Simulation summary

We ran r2SCAN with spin-orbit coupling on LiZnSb (F-43m) and found that its spin splitting at the conduction edge in r2SCAN is 0.000 meV, its spin splitting at the valence edge in r2SCAN is 0.000 meV, its split-off energy of the valence edge in r2SCAN is 0.682 eV, its linear coefficient of the conduction edge's spin splitting in r2SCAN is 0.00 eV Å and its valley splitting of the valence edge in r2SCAN is 0.000 meV.
When HfTiIr₂As₂ (R3m, #160) is calculated with r2SCAN with spin-orbit coupling, the spin splitting at the conduction edge in r2SCAN is 0.000 meV, the spin splitting at the valence edge in r2SCAN is 2 meV, the Rashba coefficient of the conduction edge in r2SCAN is 0.02 eV Å, the Rashba coefficient of the valence edge in r2SCAN is 0.07 eV Å and the valley splitting of the valence edge in r2SCAN is 0.000 meV.
We ran r2SCAN with spin-orbit coupling on CsBrO₃ (R3m, #160) and found that its spin splitting at the conduction edge in r2SCAN is 7 meV, its share of the valence edge's spins on one axis in r2SCAN is 50 %, its spin splitting at the valence edge in r2SCAN is 6 meV, its Rashba coefficient of the conduction edge in r2SCAN is 0.18 eV Å and its Rashba coefficient of the valence edge in r2SCAN is 0.09 eV Å.
When Sr₂HgAs₂ (Cmc2₁, #36) is calculated with r2SCAN with spin-orbit coupling, the spin splitting at the conduction edge in r2SCAN is 2 meV, the Rashba coefficient of the conduction edge in r2SCAN is 0.31 eV Å, the share of the conduction edge's spins on one axis in r2SCAN is 86 %, the overall share of the conduction edge's spins on one axis in r2SCAN is 86 % and the valley splitting of the valence edge in r2SCAN is 0.000 meV.
When WMo₂Te₆ (R3m, #160) is calculated with r2SCAN with spin-orbit coupling, the spin splitting at the conduction edge in r2SCAN is 42 meV.
When CsKPdI6 (F-43m) is calculated with r2SCAN with spin-orbit coupling, the spin splitting at the conduction edge in r2SCAN is 0.000 meV, the spin splitting at the valence edge in r2SCAN is 0.000 meV, the linear coefficient of the conduction edge's spin splitting in r2SCAN is 0.01 eV Å and the valley splitting of the valence edge in r2SCAN is 0.000 meV.
We ran r2SCAN with spin-orbit coupling on KNbTe2 (P-6m2) and found that its spin splitting at the conduction edge in r2SCAN is 23 meV, its spin splitting at the valence edge in r2SCAN is 177 meV and its valley splitting of the valence edge in r2SCAN is 177 meV.
When Tl₃SbS₃ (R3m, #160) is calculated with r2SCAN with spin-orbit coupling, the spin splitting at the conduction edge in r2SCAN is 22 meV, the spin splitting at the valence edge in r2SCAN is 18 meV and the valley splitting of the valence edge in r2SCAN is 18 meV.